DFT results

Crystal; Space group; Theory; Distance to the convex hull [meV per atom]; Cohesive energy of the solid [eV atom⁻¹]; Electronic DOS g(EF) [per eV per atom]; γ_bare [mJ/(mol K²)]; Crystal density [g/cm³]; Formation energy with SOC [eV atom⁻¹]
Pt₄Sc₃Ca; P4/mmm; DFT-r2SCAN; 0.0; 5.85; 0.49; 9.28; 10.68; -1.210
Sn₅La₄Si₂; P2/m; DFT-r2SCAN; 27; 4.51; 0.37; 9.7; 6.48; -0.751